DFT results

Ir2Ti2Ca in I4/mmm by PBEsol+DMFT → Sommerfeld parameter γ 11.360 mJ/(mol K²)
Ni2FeS4 in C2/m, in the FeV2S4 lattice by PBEsol+DMFT → Sommerfeld parameter γ 22.491 mJ/(mol K²)
Al6Pt2W3Nb in R3m by PBEsol+DMFT → Sommerfeld parameter γ 13.72 mJ/(mol K²)
B11 CuTi by PBEsol+DMFT → Sommerfeld parameter γ 3.390 mJ/(mol K²); vs experimental value: Cu0.5Ti0.5 (alloy, amorphous): Sommerfeld coefficient = 4.24 mJ/(mol K²) (melt-spun ribbon, pulse calorimetry)
RuMoHf2 (110) surface in P4/mmm, thickness t = 4.6 Å by PBEsol+DMFT → Sommerfeld parameter γ 14.352 mJ/(mol K²)
V3ZrB8 in P6/mmm by PBEsol+DMFT → Sommerfeld parameter γ 11.26 mJ/(mol K²)
V2TiSe6 in C2/m by PBEsol+DMFT → Sommerfeld parameter γ 41.337 mJ/(mol K²)
MoNbSi in Pnma by PBEsol+DMFT → Sommerfeld parameter γ 6.264 mJ/(mol K²)
Cr8N in P42/mnm by PBEsol+DMFT → Sommerfeld parameter γ 30.474 mJ/(mol K²)
Ba2SrRuO6 in I4/m, -1.5% biaxial strain in the (001) plane, other dimensions held by PBEsol+DMFT (remark: not the ground state) → Sommerfeld parameter γ 66.44 mJ/(mol K²)
Ru2ZrHfSb2 in P-4m2, -1.2% [110] uniaxial strain by PBEsol+DMFT → Sommerfeld parameter γ 19.710 mJ/(mol K²)
TiZn2Si in P4/mmm, -2% biaxial strain in the (001) plane by PBEsol+DMFT → Sommerfeld parameter γ 3.384 mJ/(mol K²)
RhGe2 in Fm-3m by PBEsol+DMFT → Sommerfeld parameter γ 2.967 mJ/(mol K²)
TiAgCo4 in F-43m by PBEsol+DMFT → Sommerfeld parameter γ 78.72 mJ/(mol K²)
ZnV2Se4 in C2/m by PBEsol+DMFT → Sommerfeld parameter γ 25.907 mJ/(mol K²)
Ni2Co4WTi in Pmm2 by PBEsol+DMFT → Sommerfeld parameter γ 34.504 mJ/(mol K²)
WTi2 in I4/mmm, -1.5% biaxial strain parallel to (001) by PBEsol+DMFT → Sommerfeld parameter γ 13.725 mJ/(mol K²)
Ti4FeCo3 in P4/mmm by PBEsol+DMFT → Sommerfeld parameter γ 32.128 mJ/(mol K²)
WNb2 in I4/mmm by PBEsol+DMFT → Sommerfeld parameter γ 7.650 mJ/(mol K²)
CrC in P63/mmc by PBEsol+DMFT → Sommerfeld parameter γ 3.164 mJ/(mol K²)
Zn4Co5Ta in P4/mmm, in the TaPd5Zn4 lattice by PBEsol+DMFT → Sommerfeld parameter γ 174.0 mJ/(mol K²)
CuCaO2 in P4/mmm, +3% biaxial strain parallel to (100) by PBEsol+DMFT → Sommerfeld parameter γ 3.884 mJ/(mol K²)
VTe2 in P63mc, at 1 GPa by PBEsol+DMFT → Sommerfeld parameter γ 14.649 mJ/(mol K²)
Al3RuHf2 in R-3m by PBEsol+DMFT → Sommerfeld parameter γ 13.416 mJ/(mol K²)